Formula & Space group & Theory & Remark & Result \\
\hline
ZnO & No. 156 & r²SCAN & - & Zn 3d electron count per atom (filled states) 9.9; occupied Zn 3d band centre relative to the VBM -4.63 eV; O 2p electron count per atom (filled states) 5.4; occupied O 2p band centre relative to the VBM -3.14 eV \\
Cr(BF$_4$)Cl & No. 12 & r2SCAN+U+rVV10 & - & magnetization M 0.00 μ_B/atom \\
TiO$_2$ (100) (P4$_2$/mnm) (distorted by relaxation) grown on cubic TiC (100) & - & r2SCAN+rVV10 & carriers leaked into the film; an idealized interface; this method failed its lab check & inverse interface capacitance 1/C$_i$ (ions frozen) 1.1 m²/F; excess equivalent oxide thickness Δt$_{eq}$ at fixed ionic positions 0.4 Å \\
K$_3$NiNp$_2$O$_9$ & No. 156 & r2SCAN+U & - & minimum neptunium–oxygen bond distance d$_{min}$ 1.97 Å; minimum nickel–oxygen bond distance d$_{min}$ 2.06 Å; minimum potassium–oxygen bond distance d$_{min}$ 2.86 Å \\